tetragonal Cs$_{2}$NaScF$_{6}$ (P4/mmm, #123) | PET-MAD-S 1.6 (machine-learned potential) | conventional cell volume: 173.8 Å³ | number of atoms in the cell: 10
monoclinic HgSn$_{2}$ZnTe$_{4}$ (C2/m, #12) | SOGGA | unit-cell volume: 432.8 Å³ | number of atoms in the cell: 16
orthorhombic Ac$_{4}$AsTe$_{3}$ (Cmmm, #65) | r2SCAN+rVV10 | volume of the unit cell: 578.2 Å³ | number of atoms in the cell: 16 | volume per atom: 36.14 Å³
tetragonal NiZr$_{4}$N$_{5}$ (I4/m, #87) | PBEsol | unit cell volume: 228.7 Å³ | number of formula units Z: 2 | volume per atom: 11.44 Å³